Calculated properties

* Mn3Ti2Y (space group P4/mmm): GGA-PBEsol (remark: another spin order may be lower) net magnetic moment 3.52 μB per formula unit
* CoFe3 (space group P4/mmm): r²SCAN net magnetic moment 9.89 μB per formula unit
* W3Li4O8 (space group R3m): GGA-PBEsol net magnetic moment 0.00 μB per formula unit
* yttrium iron garnet (space group Ia-3d): HSE net magnetic moment 5.0 μB per formula unit